First-principles data

According to r2SCAN, Rh3EuGe7 [R-3c] has an energy above the ground-state hull of 25 meV per atom, an E_coh per atom of 4.64 eV per atom, a DOS at EF of 0.41 per eV per atom, a band value of the electronic specific heat coefficient of 10.6 mJ/(mol K²) and a crystallographic density Dx of 8.60 g/cm3.
According to r2SCAN, Ti3NbMn [C2/m] has an energy above the ground-state hull of 42 meV per atom, an E_coh per atom of 4.75 eV per atom, a DOS at EF of 1.00 per eV per atom, a band value of the electronic specific heat coefficient of 11.80 mJ/(mol K²) and a crystallographic density Dx of 6.14 g/cm3.
According to r2SCAN, Y8Si3SeS4 [R-3m] has an energy above the ground-state hull of 23 meV per atom, an E_coh per atom of 5.60 eV per atom, a DOS at EF of 0.22 per eV per atom, a band value of the electronic specific heat coefficient of 8.2 mJ/(mol K²) and a crystallographic density Dx of 4.48 g/cm3.
According to r2SCAN, Y3PdIn2Al3 [P-62m] has an energy above the ground-state hull of 0.0 meV per atom, an E_coh per atom of 4.28 eV per atom, a DOS at EF of 0.28 per eV per atom, a band value of the electronic specific heat coefficient of 6.03 mJ/(mol K²) and a crystallographic density Dx of 5.76 g/cm3.